Computed values

1. Rb2PbO3 (Pnma, orthorhombic): DFT-r2SCAN unit cell volume 490.1 Å³, number of atoms in the cell 24, volume per atom 20.42 Å³
2. SrIr2Sb2 (I4/mmm, tetragonal): DFT-r2SCAN volume of the unit cell 235.8 Å³, number of atoms in the cell 10
3. L12 YbIn3: DFT-r2SCAN unit cell volume (Z = 1) 97.60 Å³
4. YP (Fm-3m): DFT-PBEsol volume of the unit cell (Z = 4) 176.0 Å³
5. Ba3PbO5 (P-43m, cubic): DFT-HSE06 unit cell volume 190.8 Å³, number of atoms in the cell 9, volume per atom 21.20 Å³
6. W2Se3Te (P3m1, trigonal): optB88-vdW cell volume 136.8 Å³, number of formula units Z 1
7. AgMnInSe3 (P1, triclinic): DFT-HSE06 volume of the unit cell (6 atoms) 164.9 Å³
8. Zn2Cd2S2SeTe (Amm2, orthorhombic): PET-OMat-S (machine-learned potential) unit cell volume 419.9 Å³, number of formula units Z 2